First-principles data

formula & system & method & height between the outermost atoms [Å] & mean distance from the doped site to its 5 nearest neighbours [Å] & change in area per atom [%] \\
\hline
Cu$_2$TiTe$_3$ & iodine on the tellurium site (ITe) (next to 3 Cu and 2 Ti) in a sheet, 5.56% I & r2SCAN meta-GGA & 3.806 & 2.862 & 0.439 \\